[r2SCAN] Y6Rh2Bi (space group Immm, orthorhombic): cell volume (Z = 4) = 970.6 Å³
[HSEsol] RuIr (space group Pmma, orthorhombic): unit cell volume (Z = 2) = 53.33 Å³